We ran r2SCAN meta-GGA on Ir-193 Mossbauer data on Ir₃PtGa₄ (space group P4/mmm) and found that its average isomer shift relative to Ir metal is -0.93 mm/s.